We ran r²SCAN+D3(BJ)+SOC on HfIrIn5 (P4/mmm) and found that its volume of the conventional unit cell is 149.4 Å³ and its number of atoms in the cell is 7.